At the r²SCAN level, a neutral Zr vacancy in Zr5Os4Ag (P4/mmm) (site 2g at 0 0 0.39, Zr-rich) shows a formation energy without structural relaxation of 3.37 eV.
At the r²SCAN level, a neutral oxygen vacancy in O7 Si2 Sr1 Ti1 (No. 63) (site 4a at 0 0 0, O-rich) shows a formation energy without structural relaxation of 6.59 eV and a change in net magnetic moment of 0.0 μ_B.